Calculated properties

TaMoC (No. 129) | r2SCAN | unscreened Drude ħω_p 6.08 eV | smallest eigenvalue of the unscreened plasma frequency tensor 5.72 eV | ħω of the lowest plasmon 12.05 eV | percentage of solar radiation absorbed by an opaque slab 40 % | VLT (10 nm film) 19 % | hyperbolic spectral bandwidth Δ(ħω) 0.00 eV